NbTi3Ge4 (Pmmm)
functional: PET-OMat-S (machine-learned potential)
unit cell volume: 131.6 Å³
number of atoms in the cell: 8

K4AmO4 (C2/m)
functional: r²SCAN
unit cell volume (18 atoms): 352.4 Å³

Ti3B8O6N8 (P-3)
functional: r²SCAN
cell volume V (25 atoms): 260.0 Å³

Ge2SnS2Se (P3m1)
functional: HSE06
remark: doubtful: it relaxed to a cell whose proportions differ from the given one's by over 8%
conventional cell volume (6 atoms): 140.8 Å³